Simulation summary

Mn3FePt12 in P4/mmm; r2SCAN + SOC; magnetocrystalline anisotropy coefficient -0.28 MJ/m³; magnetic anisotropy energy (MAE) -0.10 meV per magnetic atom; μ₀M_spin 0.92 T
MgRuNbO6 in P42nm; r2SCAN + SOC; magnetocrystalline anisotropy coefficient -0.87 MJ/m³; magnetic anisotropy energy (MAE) -0.54 meV per magnetic atom